Computed values

In3 P1 S1 Se2 (#8) was studied in r²SCAN+rVV10, where its atomic volume equals 24 Å³ per atom.
Bi4 K5 S8 Se2 Tl1 (#166) was studied in r²SCAN+rVV10, where its atomic volume equals 27 Å³ per atom.